compound; symmetry; theory; reflectivity (450 nm) [%]; reflectivity (550 nm) [%]; reflectivity (633 nm) [%]; reflectivity (650 nm) [%]
CaNi2As2; P-3m1, No. 164; r2SCAN; 35; 57; 57; 57